Compound; Space group; expt.; Method; Remark; Site-resolved spin magnetic moment of Fe [μB]
LuFe2O4; R-3m, No. 166; -; PBE0; -; 3.69
ErFeO3 orthoferrite; -; ordered moment = 4.6 μB (for Fe, 43 K); PBE+U; 4f moments left out; 3.83